Crystal, Space group, System, Theory, Conduction band minimum below the vacuum level [eV]
(11-20)-oriented GaIn2NSb2 surface, "P3m1, no. 156", 4.1-Å-thick slab, DFT-PBEsol, 3.71